| Crystal | Space group | Method | Result |
|---|---|---|---|
| cubic Tl2TiCl6 | #225 | r2SCAN+rVV10 | max. phonon frequency 381 cm⁻¹; maximum ωLO(Γ) 380 cm⁻¹; average phonon frequency ⟨ω⟩ 143 cm⁻¹; Debye temperature from the mean phonon frequency 274 K; width of the largest phonon bandgap 52 cm⁻¹; E_ZPE 26.6 meV/atom |
| tetragonal ZrNiPt2 | #139 | DFT (r2SCAN) | density of states at the Fermi level 0.45 per eV per atom |